Computed values

Calculations on Ba3Zr2S7 (I4/mmm) with PBE yield a unit cell volume (24 atoms) of 649.4 Å³.
Calculations on NaMoReO6 (F-43m) with PBE yield a unit cell volume of 451.8 Å³, a number of formula units Z of 4 and a volume per atom of 12.55 Å³.
With r2SCAN+rVV10, we obtain for Bi2Zr5S13 (R-3m) a unit cell volume (hexagonal axes) of 1421 Å³, a number of atoms in the cell of 60 and a volume per atom of 23.69 Å³.
With HSE06, we obtain for RbInMo2O8 (P-3m1) a unit cell volume (12 atoms) of 232.0 Å³.